Simulation summary

Ba2Sn (space group Pnma) (at 600 K) was studied in DFT-r2SCAN, where its lattice thermal conductivity equals 0.45 W/mK, its isotopically pure κph equals 0.45 W/mK, its lattice thermal conductivity κL for 100 nm grains equals 0.41 W/mK, its lattice thermal diffusivity αL equals 0.48 mm²/s, its isochoric volumetric heat capacity equals 0.93 MJ/(m³ K) and its heat-capacity-weighted phonon–phonon linewidth in per cent of frequency equals 6.4.